Computed values

Formula & Space group & Method & Result \\
\hline
As4 Eu3 Ge1 Na3 & P6_3mc, #186 & PBE+U & unit cell volume (Z = 2) 613.4 Å³ \\
SrNi2Si & Pmmn & r2SCAN & unit-cell volume 146.7 Å³; number of atoms in the cell 8 \\
Cd1 Si1 Ti2 & R-3m, #166 & PBEsol & volume of the unit cell (hexagonal axes) 216.2 Å³; number of atoms in the cell 12 \\
Al3 Cu2 & P-3m1, #164 & EAM (force field) & conventional cell volume (5 atoms) 79.78 Å³ \\
S11 Ta2 Tl4 & P-1, #2 & r²SCAN+D4 & volume of the conventional unit cell 891.5 Å³; number of atoms in the cell 34; volume per atom 26.22 Å³ \\
Co2Ni2As3Te2 & R3m & r2SCAN & unit-cell volume (hexagonal axes, Z = 3) 473.0 Å³ \\
Ir1 Na1 S2 & R-3m, #166 & MACE-MPA-0 (machine-learned potential) & unit cell volume (hexagonal axes) 260.8 Å³; number of atoms in the cell 12 \\
VCoAs & Pnma & r2SCAN & volume of the conventional unit cell (12 atoms) 154.4 Å³; volume per atom 12.87 Å³ \\
Cu2TeI6 & R-3 & BEEF-vdW & volume of the conventional unit cell (hexagonal axes) 1108 Å³; number of atoms in the cell 27 \\
Au7 Li3 Pt2 & P4/mmm, #123 & r2SCAN & unit cell volume (Z = 1) 190.0 Å³ \\
InGaO3 & Cm & PBEsol & conventional cell volume 240.7 Å³; number of atoms in the cell 20 \\
Mo1 N1 & P6_3mc, #186 & SevenNet-l3i5 (machine-learned potential) & unit cell volume (4 atoms) 48.20 Å³ \\
Al3 As1 P2 & Imm2, #44 & LDA & unit cell volume 250.7 Å³; number of atoms in the cell 12; volume per atom 20.89 Å³ \\
Zr5Te4 & I4/m & r²SCAN+rVV10 & unit cell volume (18 atoms) 451.1 Å³ \\
Hg2PoTe & P4/mmm & PET-MAD-S 1.6 (machine-learned potential) & conventional cell volume 117.4 Å³; number of formula units Z 1 \\
As1 Ca2 N8 P3 & P1, #1 & r2SCAN & unit cell volume 170.2 Å³; number of formula units Z 1; volume per atom 12.16 Å³ \\
Cu1 Mg3 Rh1 Y3 Zn1 & P-6, #174 & PET-OMat-S (machine-learned potential) & volume of the conventional unit cell 195.9 Å³; number of formula units Z 1 \\
half-Heusler ZrRhSb & - & r2SCAN & unit cell volume (12 atoms) 249.9 Å³ \\
ordered SnS0.25Se0.5Te0.25 & R3m, #160 & HSE06 & cell volume (hexagonal axes, 24 atoms) 676.2 Å³ \\
C2 Li3 Na1 O6 & P-3m1, #164 & HSE06 & unit cell volume 129.7 Å³; number of formula units Z 1 \\
C3 Cs1 Mn1 N3 & Fm-3m, #225 & PBEsol & unit cell volume 988.9 Å³; number of atoms in the cell 64 \\
ordered Sc3Sn0.5Ge0.5S2 & C2/m, #12 & SevenNet-0 (machine-learned potential) & conventional cell volume 472.9 Å³; number of atoms in the cell 24; volume per atom 19.71 Å³ \\
In1 Ni1 Th1 & P-62m, #189 & r2SCAN & cell volume 192.9 Å³; number of atoms in the cell 9 \\
Bi1 Cs1 Ga1 H1 & P3m1, #156 & MACE-MPA-0 (machine-learned potential) & unit cell volume (Z = 1) 120.2 Å³ \\
Ge1 Ir1 & Pnma, #62 & AM05 & unit cell volume 122.4 Å³; number of atoms in the cell 8 \\
As1 Ca1 Pd2 & Pnma, #62 & r2SCAN & cell volume V 296.3 Å³; number of atoms in the cell 16 \\
C1 Sn1 & R-3m, #166 & r2SCAN & volume of the conventional unit cell (hexagonal axes, 12 atoms) 200.2 Å³ \\
Y2PdCuAl4 & Amm2 & r²SCAN+SOC & unit cell volume (16 atoms) 296.3 Å³ \\
Ga2 Mg6 Sr1 & P4/mmm, #123 & BLYP & volume of the unit cell 221.7 Å³; number of atoms in the cell 9 \\
Ni1 Ru1 & R-3m, #166 & MACE-MPA-0 (machine-learned potential) & volume of the unit cell (hexagonal axes, Z = 3) 75.55 Å³ \\
Br6 Li2 Ru1 & R-3, #148 & rev-vdW-DF2 & unit-cell volume (hexagonal axes) 656.0 Å³; number of atoms in the cell 27 \\
Li2 Nb1 S6 Ta1 & P4/m, #83 & PBEsol & unit cell volume 191.3 Å³; number of formula units Z 1 \\